DFT results

Formula & Space group & Theory & Bulk modulus [GPa] \\
\hline
AlMg$_{16}$Ba$_2$ & R3m, rhombohedral & r²SCAN & 33 \\
C$_{22}$H$_{24}$N$_4$O$_4$Zn & P$\bar{1}$, triclinic & r2SCAN+rVV10 & 14 \\
Ba$_3$O$_2$Te & P$\bar{3}$m1, trigonal & MACE-MPA-0 (machine-learned potential) & 45 \\
AlFe$_4$Sc & F$\bar{4}$3m, cubic & r²SCAN & 102 \\
Sc2PdGe3 & Cm & r²SCAN & 100 \\
Pd$_2$Si & Pnma, orthorhombic & r²SCAN & 185 \\
Mn$_5$Ge & P$\bar{3}$m1, trigonal & r²SCAN & 82 \\
Rb$_3$YB$_2$O$_6$ & P$\bar{3}$m1, trigonal & r²SCAN & 51 \\